Calculated properties

Sr3CoNbO7 (P1) by r2SCAN+U → ΔE to next VB (same spin) 0.00 eV